At the r2SCAN+rVV10 level, Bi₂O₂ICl in P4mm shows a magnetic moment of 0.00 μB/formula unit.

According to GGA-PBEsol, AgCo₄ in I4/m (remark: another spin order may be lower) has a net magnetic moment of 6.54 μB/formula unit.

At the r2SCAN+rVV10 level, K₃LiMg₂Ge₂O₈ in Pca2₁ shows a magnetic moment per formula unit of 0.00 μB.

According to r2SCAN+rVV10, RbF in I4₁md has a magnetic moment per formula unit of 0.00 μB.

At the r²SCAN level, Pd₄Au₃Pb in Fmmm shows a net moment per formula unit of 0.00 μB.

According to r2SCAN+rVV10, Cs2BrCl5 in Pmc21 has a total spin moment per formula unit of 0.00 μB.

According to r²SCAN, BaAuBi in P6₃/mmc has a magnetic moment of 0.00 μB per formula unit.

At the SCAN level, TiMnRh2 in P4/mmm (remark: not the ground state) shows a total magnetic moment of 4.58 μB/formula unit.